r2SCAN+U predicts that Sr4VMoO8 (space group C2/m) has an electron density of states mass of 5.5 m_e, an effective density of conduction states at 300 K of 3.2e+20 per cm³, a distance to the next conduction band of its spin of 0.00 eV, a hole mass of 2.9 m_e, a hole density of states mass of 7.7 m_e and an effective density of valence states at 300 K of 5.3e+20 per cm³.